{"compound": "Gd2W4O15", "space_group": "P21/c", "method": "r²SCAN", "bulk modulus [GPa]": 48}
{"compound": "ordered In0.25Al0.75Sb", "space_group": "I4/mmm, No. 139", "method": "PBEsol", "bulk modulus [GPa]": 65}
{"compound": "Sc3ZnAl7Ge", "space_group": "Pmmm, No. 47", "method": "r²SCAN", "bulk modulus [GPa]": 92}
{"compound": "iodine oxide trifluoride (IOF3)", "space_group": "P2_12_12_1, No. 19", "method": "r2SCAN+rVV10", "bulk modulus [GPa]": 18}
{"compound": "TiTe5", "space_group": "Cmcm, No. 63", "method": "r2SCAN+rVV10", "bulk modulus [GPa]": 26}
{"compound": "Pd5ZnIn4", "space_group": "P4/mmm, No. 123", "method": "r²SCAN", "bulk modulus [GPa]": 139}
{"compound": "Be15MoO16", "space_group": "Cm", "method": "r²SCAN", "bulk modulus [GPa]": 208}
{"compound": "Ag2ZnGeS3Te", "space_group": "Cm, No. 8", "method": "MACE-MPA-0+D3(BJ) (machine-learned potential)", "bulk modulus [GPa]": 57}
{"compound": "PrRuSn", "space_group": "Pnma, No. 62", "method": "r²SCAN", "bulk modulus [GPa]": 100}
{"compound": "Bi2MnPdO6", "space_group": "R3, No. 146", "method": "r2SCAN+U", "bulk modulus [GPa]": 110}
{"compound": "yttrium monoxide (YO)", "space_group": "R-3m, No. 166", "method": "r²SCAN", "bulk modulus [GPa]": 113}
{"compound": "Cd4SnSiO8", "space_group": "P2/m", "method": "SevenNet-0 (machine-learned potential)", "bulk modulus [GPa]": 145}
{"compound": "Bi2SnS4", "space_group": "R-3m, No. 166", "method": "r2SCAN+rVV10", "bulk modulus [GPa]": 39}
{"compound": "1T-rhodium ditelluride", "method": "r2SCAN+D4", "bulk modulus [GPa]": 57}
{"compound": "ZrPd3B", "space_group": "Pm-3m", "method": "GAM", "bulk modulus [GPa]": 167}
{"compound": "ordered Sr0.25Ca0.75O", "space_group": "Cmmm, No. 65", "method": "r²SCAN", "bulk modulus [GPa]": 110}